Simulation summary

MgP2 [P43212], C on P's site, site 8b at 0.02 0.02 0.63 by r²SCAN with HSE06 band edges → zero-phonon line for electron capture in charge state 0 1.15 eV, relaxation energy E_rel (electron capture, initial charge 0) 0.32 eV, avg. phonon energy (e⁻ capture at q = 0) 47 meV, lower limit of the Huang-Rhys parameter for electron capture at q = 0 6.7, classical barrier for nonradiative electron capture in the 0 charge state 0.54 eV, free-to-bound emission peak (radiative electron capture, initial q = 0) 0.83 eV
YCuTe2 [P3m1, no. 156], substitutional zirconium on the yttrium site (Zr_Y) by r²SCAN+rVV10 with HSE06 band edges → ZPL for capture of a valence-band hole (initial charge state 0) 0.68 eV, Franck-Condon shift dFC for capture of a hole by a center of charge 0 0.13 eV, average phonon energy for hole capture in charge state 0 16 meV, lower limit on the Huang–Rhys factor for hole capture by a center of charge 0 8.2, classical barrier ΔEb for non-radiative hole capture in the 0 charge state 0.56 eV, PL band maximum ħω_max for radiative capture of a VBM hole in charge state 0 0.55 eV
petedunnite (CaZnSi2O6) [C2/c], Li on Ca's site by r²SCAN with HSE06 band edges (remark: further charges may be stable) → zero-phonon line for electron capture in charge state 0 4.89 eV, relaxation energy E_rel (electron capture, initial charge 0) 1.33 eV, avg. phonon energy (e⁻ capture at q = 0) 78 meV, lower limit of the Huang-Rhys parameter for electron capture at q = 0 17.0, classical barrier for nonradiative electron capture in the 0 charge state 2.40 eV, free-to-bound emission peak (radiative electron capture, initial q = 0) 3.57 eV
Al2Sn(BO3)2F2 [I41/amd, no. 141], substitutional nitrogen on the oxygen site (N_O), Wyckoff position 16h (0, 0.01, 0.88) by r²SCAN with HSE06 band edges (remark: further charges may be stable) → zero-phonon line for electron capture in charge state 0 3.16 eV, relaxation energy E_rel (electron capture, initial charge 0) 1.80 eV, avg. phonon energy (e⁻ capture at q = 0) 80 meV, classical barrier for nonradiative electron capture in the 0 charge state 0.26 eV, free-to-bound emission peak (radiative electron capture, initial q = 0) 1.36 eV, PL FWHM (300 K, electron capture, initial charge 0) 0.93 eV
ordered Mg0.5Zn0.5Se [Pmn21, no. 31], substitutional nitrogen on the selenium site (N_Se), Wyckoff site 2a, x = 0, y = 0.87, z = 0.24 by r²SCAN+rVV10 with HSE06 band edges (remark: further charges may be stable) → zero-phonon line for electron capture in charge state 0 2.51 eV, relaxation energy E_rel (electron capture, initial charge 0) 0.67 eV, avg. phonon energy (e⁻ capture at q = 0) 18 meV, lower limit of the Huang-Rhys parameter for electron capture at q = 0 36.2, classical barrier for nonradiative electron capture in the 0 charge state 1.26 eV, free-to-bound emission peak (radiative electron capture, initial q = 0) 1.84 eV
CsLiHgS2 [Cmme, no. 67], substitutional lanthanum on the mercury site (La_Hg) by r²SCAN+rVV10 with HSE06 band edges → ZPL for capture of a valence-band hole (initial charge state -1) 1.99 eV, Franck-Condon shift dFC for capture of a hole by a center of charge -1 0.69 eV, average phonon energy for hole capture in charge state -1 22 meV, classical barrier ΔEb for non-radiative hole capture in the -1 charge state 0.61 eV, PL band maximum ħω_max for radiative capture of a VBM hole in charge state -1 1.30 eV, emission linewidth at 300 K for hole capture by the -1 charge state 0.46 eV
AgCuZnSiTe4 [I-4, no. 82], substitutional phosphorus on the silicon site (P_Si) by r²SCAN+rVV10 with HSE06 band edges → zero-phonon line for electron capture in charge state +1 0.65 eV, relaxation energy E_rel (electron capture, initial charge +1) 0.15 eV, avg. phonon energy (e⁻ capture at q = +1) 17 meV, lower limit of the Huang-Rhys parameter for electron capture at q = +1 8.6, classical barrier for nonradiative electron capture in the +1 charge state 0.43 eV, free-to-bound emission peak (radiative electron capture, initial q = +1) 0.50 eV
Sr2GaTaO6 [I4/m, no. 87], tantalum vacancy (V_Ta) by r²SCAN with HSE06 band edges → zero-phonon line for electron capture in charge state -1 3.62 eV, relaxation energy E_rel (electron capture, initial charge -1) 3.35 eV, avg. phonon energy (e⁻ capture at q = -1) 50 meV, lower limit of the Huang-Rhys parameter for electron capture at q = -1 66.9, classical barrier for nonradiative electron capture in the -1 charge state 0.01 eV
OsSbSe [P21/c, no. 14], substitutional bromine on the selenium site (Br_Se) by r²SCAN with HSE06 band edges (remark: further charges may be stable) → ZPL for capture of a valence-band hole (initial charge state 0) 1.11 eV, Franck-Condon shift dFC for capture of a hole by a center of charge 0 0.20 eV, average phonon energy for hole capture in charge state 0 22 meV, PL band maximum ħω_max for radiative capture of a VBM hole in charge state 0 0.91 eV
cubic diamond (C), substitutional bismuth dopant (Bi_C) by HSE06 hybrid DFT → ZPL for capture of a valence-band hole (initial charge state 0) 4.58 eV, Franck-Condon shift dFC for capture of a hole by a center of charge 0 0.32 eV, average phonon energy for hole capture in charge state 0 133 meV, lower limit on the Huang–Rhys factor for hole capture by a center of charge 0 2.4, classical barrier ΔEb for non-radiative hole capture in the 0 charge state 14.35 eV, PL band maximum ħω_max for radiative capture of a VBM hole in charge state 0 4.27 eV
GaSe [P-6m2], Se vacancy, site 2g at 0 0 0.35 by r²SCAN+rVV10 with HSE06 band edges → ZPL for capture of a valence-band hole (initial charge state -1) 1.06 eV, Franck-Condon shift dFC for capture of a hole by a center of charge -1 0.33 eV, average phonon energy for hole capture in charge state -1 18 meV, lower limit on the Huang–Rhys factor for hole capture by a center of charge -1 18.5, classical barrier ΔEb for non-radiative hole capture in the -1 charge state 0.40 eV, PL band maximum ħω_max for radiative capture of a VBM hole in charge state -1 0.73 eV
orthorhombic SiSe2 [Ibam], B on Si's site by r²SCAN+rVV10 with HSE06 band edges → zero-phonon line for electron capture in charge state 0 1.72 eV, relaxation energy E_rel (electron capture, initial charge 0) 0.13 eV, free-to-bound emission peak (radiative electron capture, initial q = 0) 1.59 eV, PL FWHM (300 K, electron capture, initial charge 0) 0.19 eV